First-principles data

PBEsol run on MgZnO2 [R-3m], +1.6% uniaxial strain along [1-100] finished: c = 14.57 Å, density = 5.259 g/cm3, mean nearest-neighbor separation = 2.107 Å, shortest O–neighbor distance in the first coordination shell = 2.100 Å, d_max from O to its first coordination shell = 2.175 Å, mean lateral strain ε_lat = -0.410 %